Simulation summary

[DFT (PBEsol)] rhombohedral Bi in R-3m: unit-cell volume (hexagonal axes) = 206.6 Å³, number of atoms in the cell = 6
[SevenNet-0 (machine-learned potential)] CuAg3Co2 in P3m1: volume of the conventional unit cell (6 atoms) = 88.47 Å³
[AM05] Ti2LaKO6 in Fm-3m: unit-cell volume = 470.9 Å³, number of atoms in the cell = 40, volume per atom = 11.77 Å³
[DFT (PBEsol)] BeIr2Si in P4/mmm: unit cell volume (4 atoms) = 47.16 Å³, volume per atom = 11.79 Å³
[DFT (r2SCAN)] Bi2MnZr6 in P-62m: volume of the conventional unit cell (9 atoms) = 204.0 Å³, volume per atom = 22.67 Å³
[MACE-MPA-0+D3(BJ) (machine-learned potential)] Ga2GeS in I-42d: unit cell volume = 352.2 Å³, number of formula units Z = 4
[PET-OMat-S (machine-learned potential)] CuIr2Ba in R3m: unit cell volume (hexagonal axes) = 279.1 Å³, number of formula units Z = 3, volume per atom = 23.26 Å³
[DFT (PBEsol)] NiCo2Mo in P4/mmm: cell volume = 44.87 Å³, number of formula units Z = 1, volume per atom = 11.22 Å³
[DFT (r2SCAN)] SmIrIn2 in Cmcm: cell volume V = 357.6 Å³, number of formula units Z = 4
[PET-MAD-S 1.6 (machine-learned potential)] ZnGa2S4 in I-42m: cell volume (14 atoms) = 291.4 Å³
[DFT (r2SCAN)] SnCuAuZr in Pmmm: volume of the conventional unit cell (Z = 1) = 73.44 Å³
[MACE-MPA-0 (machine-learned potential)] gallium monotelluride in I4/mcm: cell volume V (16 atoms) = 459.1 Å³